Calculated properties

compound  space group  functional  formation energy [eV atom⁻¹]
PdInSn  R3m  RPA@r2SCAN  -0.2